Within r2SCAN+rVV10, TmTe2 in P4/nmm is found to have a cell volume (6 atoms) of 167.8 Å³ and a volume per atom of 27.97 Å³.
Within PET-MAD-S 1.6 (machine-learned potential), In6P5As in C222 is found to have a conventional cell volume of 627.7 Å³ and a number of formula units Z of 2.